| compound | space group | system | functional | remark | total energy with respect to the P3m1 configuration with 20% unlike-atom pairs [meV/atom] |
|---|---|---|---|---|---|
| ZrNb2Si2C5 | P3m1, #156 | ordering with P3m1 symmetry, 30% of pairs unlike | BEEF-vdW | doubtful: it includes the strain energy of another functional's geometry | 20.41 |